## CuGaAl (R-3m)
r²SCAN results
magnetic moment per formula unit: 0.00 μB

## KLa4InTe4 (P2/m)
r²SCAN+rVV10 results
net moment: 0.00 μB/formula unit

## ScTiN2 (P4/mmm)
r²SCAN results
net moment: 0.00 μB/formula unit

## PVO4 (I4_1/amd)
r²SCAN results
remark: another spin order may be lower
magnetic moment per formula unit: 2.00 μB